Calculated properties

compound & symmetry & functional & E$_{hull}$ [meV atom⁻¹] & mass per unit volume [g/cm3] & formation energy with SOC [eV/atom] \\
\hline
Ra$_2$Mn(OH)$_6$ & P2$_1$/c, no. 14 & r2SCAN+U & 0.0 & 5.83 & -1.794 \\